Computed values

Crystal & Space group & Case & Theory & Remark & Result \\
\hline
BaAuSn2Ge & No. 107 & - & DFT-LDA & - & volume 25.3 Å³/atom \\
Sr2La2MgTi3O12 & P21/c & - & r²SCAN & - & mean Bader basin volume (Sr) 15.4 Å³; mean Bader basin volume (La) 17.6 Å³; mean Bader basin volume (Mg) 4.3 Å³; mean Bader basin volume (Ti) 6.7 Å³; mean Bader basin volume (O) 12.6 Å³ \\
Zr3Pd2Zn4 & No. 66 & - & r²SCAN & - & states at the Fermi level 0.49 per eV per atom \\
pyrite-type SiN2 & - & - & r²SCAN & - & lowest optical phonon at the zone centre (negative if imaginary) 418.6 cm⁻¹; mean lattice thermal conductivity at 300 K 213.3 W/(m K); mean lattice thermal conductivity at 300 K with a single isotope of each element 230.9 W/(m K) \\
Cu6TaVSe8 & P-4m2 & - & r²SCAN & - & energy of formation -0.59 eV/atom \\
Lu4Rh7Ge6 & No. 229 & - & r²SCAN & - & plasma frequency 2.86 eV; rms Fermi velocity 3.42 ×10⁵ m/s; resistivity times mean free path 22.5 ×10⁻¹⁶ Ω m² \\
CuVO3 & No. 8 & - & r²SCAN & - & energy above hull 49 meV/atom; cohesive energy 5.29 eV/atom; density 3.70 g/cm³ \\
In2AlO4 & No. 194 & - & r²SCAN & - & volume 11.9 Å³/atom \\
C10H6Br2Cl4CuN2 & No. 15 & - & r2SCAN+rVV10 shifted to the HSE06 gap & - & onset of direct absorption at 1 per μm 3.03 eV; theoretical onset above band gap 0.01 eV; onset of direct absorption at 10 per μm 4.23 eV; direct absorption at 589 nm 0.00 per μm; efficiency of an ideal solar cell 0.5 μm thick by direct absorption 3.2 % \\
diamond (carbon) & - & O_{C}-Al_{C} complex & r²SCAN & - & lowest energy found relative to the nearest pair (charge +1, 2.52 Å apart) 3.34 eV; lowest energy found relative to the nearest pair (charge +1, 2.95 Å apart) 3.02 eV; lowest energy found relative to the nearest pair (charge +1, 3.56 Å apart) 3.79 eV \\
Sr2MgTeO6 & I4/m & - & r2SCAN+U+rVV10 & - & theoretical band gap 3.59 eV \\
SrCuSb & P63/mmc & interstitial H & HSE & - & transition level above valence band (0/-1) 0.00 eV; transition level below conduction band (0/-1) 0.40 eV \\
Li2Fe2Mo3O12 & Pbcn & - & r2SCAN+U & - & mean spins with what they induce (Fe) 4 μB \\
NiAs-type magnesium telluride & No. 194 & N_{Te} center & r2SCAN+rVV10 with HSE06 band edges & further charges may be stable & unpaired electrons (charge 0) 1; unpaired electrons (charge -1) 0.00 \\
Ag2SiS3 & Cmc21 & - & r²SCAN & - & volume 21.3 Å³/atom \\
Sc8Ru2Sn & No. 44 & 99Ru Mössbauer spectrum & r²SCAN & - & isomer shift against Ru metal (Ru) 0.13 mm/s; quadrupole coupling (Ru) 0.54 mm/s; field gradient Vzz (Ru) 6.97 ×10²¹ V/m²; field gradient's asymmetry (Ru) 0.82 \\